{"compound": "Mg4CdTe5", "space_group": "P3m1", "method": "r2SCAN+rVV10", "calculated minimum direct energy gap [eV]": 2.13, "bandgap calculated with spin–orbit coupling (SOC) [eV]": 1.87}
{"compound": "CuGaGeS4", "space_group": "I-4", "method": "HSE", "calculated minimum direct energy gap [eV]": 2.83}